formula & space group & method & result \\
\hline
MgTiMo(PO₄)₃ & R3c, No. 161 & r2SCAN+U & site-resolved magnetic moment (Ti) 0.04 Bohr magnetons; site-resolved magnetic moment (Mo) 1.65 Bohr magnetons \\
Co₅Ni & P-62m, No. 189 & r2SCAN & site-resolved magnetic moment (Ni) 0.75 Bohr magnetons \\
V₂Ni₄Pt₃ & P-1, No. 2 & r2SCAN & site-resolved magnetic moment (V) -0.09 Bohr magnetons \\